Computed values

Q: What does r2SCAN+rVV10 with HSE06 band edges give for Sb_{Ge} in low-temperature GeS2 in Fdd2 (site 16b at 0.12 0.11 0.27)?
A: The (1+/0) charge transition level above the VBM is 1.70 eV, the (1+/0) charge transition level below the CBM is 1.83 eV, the (0/1−) charge transition level above the VBM is 2.08 eV and the (0/1−) charge transition level below the CBM is 1.45 eV.

Q: What does r2SCAN with HSE06 band edges give for F_{O} in strontium dysprosium niobium oxide (Sr2DyNbO6) in P21/c (site 4e at 0.18 0.02 0.27) (remark: further charges may be stable; 4f levels left out)?
A: The (1+/0) charge transition level above the VBM is 4.22 eV.

Task: estimate the HSE06 hybrid DFT result for Li_{Be} in BeSeO3·H2O in P212121.
Answer: (1+/0) charge transition level above the VBM 0.91 eV, (1+/0) charge transition level below the CBM 5.67 eV, (0/1−) charge transition level above the VBM 1.05 eV and (0/1−) charge transition level below the CBM 5.53 eV

Q: What does r2SCAN with HSE06 band edges give for S_{O} in Ge(SeO3)2 in Pa-3 (remark: further charges may be stable)?
A: The (1−/2−) charge transition level above the VBM is 4.84 eV and the (1−/2−) charge transition level below the CBM is 0.25 eV.

Q: What does HSE06 hybrid DFT give for Al_{Si} in ZnSiAsP in I212121?
A: The (0/1−) charge transition level above the VBM is 0.04 eV and the (0/1−) charge transition level below the CBM is 1.78 eV.

Q: What does PBE0 give for the (Y_{Hf} + Ti_{Hf}) complex in o-HfO2 in Pca21?
A: The (0/1−) charge transition level above the VBM is 1.11 eV, the (1−/2−) charge transition level above the VBM is 4.36 eV and the (2−/3−) charge transition level above the VBM is 5.82 eV.

Task: estimate the DD-RSH-CAM result for Sr_{Sc} in SrSc2(SeO3)4 in P-1 (site 1e at 0.5 0.5 0) (remark: further charges may be stable).
Answer: (0/1−) charge transition level above the VBM 1.65 eV and (0/1−) charge transition level below the CBM 5.78 eV

Q: What does HSE06 hybrid DFT give for Co_{Zr} in t-ZrO2 (remark: further charges may be stable)?
A: The (3+/1−) charge transition level above the VBM is 1.32 eV, the (3+/1−) charge transition level below the CBM is 4.41 eV, the (1−/2−) charge transition level above the VBM is 2.04 eV and the (1−/2−) charge transition level below the CBM is 3.69 eV.

Task: estimate the DD-RSH-CAM result for F_{O} in ε-MoO3 (site 2e at 0.6 0.25 0.18).
Answer: (1+/0) charge transition level above the VBM 2.85 eV, (1+/0) charge transition level below the CBM 1.81 eV, (0/1−) charge transition level above the VBM 3.70 eV and (0/1−) charge transition level below the CBM 0.97 eV

Task: estimate the HSE06 hybrid DFT result for H_{i} in Be2Te7Cl6 in Pnnm (remark: further charges may be stable).
Answer: (1+/1−) charge transition level above the VBM 0.99 eV and (1+/1−) charge transition level below the CBM 0.81 eV

Q: What does HSE06 hybrid DFT give for Mn_{In} in CdInPS in R3m?
A: The (0/1−) charge transition level above the VBM is 0.45 eV and the (0/1−) charge transition level below the CBM is 1.13 eV.

Q: What does r2SCAN with HSE06 band edges give for V_{Y} in calcium yttrium gold selenide (CaYAuSe3) in P21/m (remark: further charges may be stable)?
A: The (2−/3−) charge transition level above the VBM is 0.41 eV and the (2−/3−) charge transition level below the CBM is 0.05 eV.

Q: What does DD-RSH-CAM give for V_{Br} in C14H14BrNO5 in P21?
A: The (0/1−) charge transition level above the VBM is 4.91 eV and the (0/1−) charge transition level below the CBM is 0.05 eV.

Q: What does HSE06 hybrid DFT give for interstitial S in KLaS2 in R-3m?
A: The (2+/0) charge transition level above the VBM is 0.77 eV, the (2+/0) charge transition level below the CBM is 2.71 eV, the (0/2−) charge transition level above the VBM is 3.00 eV and the (0/2−) charge transition level below the CBM is 0.49 eV.

Task: estimate the r2SCAN with HSE06 band edges result for Co_{Sb} in CoSbS3 in Pnma.
Answer: (0/1−) charge transition level above the VBM 0.50 eV, (0/1−) charge transition level below the CBM 0.55 eV, (1−/2−) charge transition level above the VBM 0.72 eV and (1−/2−) charge transition level below the CBM 0.33 eV

Task: estimate the HSE06 hybrid DFT result for Fe_{In} in ordered In0.5Al0.5As in R3m.
Answer: (0/1−) charge transition level above the VBM 0.51 eV and (0/1−) charge transition level below the CBM 0.88 eV